{"formula": "trigonal VAlGe", "sg": "P3212, no. 153", "xc": "DFT (r2SCAN)", "shear modulus [GPa]": 82.1, "Young's modulus [GPa]": 200, "Poisson ratio": 0.22, "density [g/cm³]": 5.72, "hydrostatic bulk modulus [GPa]": 119, "universal anisotropy index": 0.46}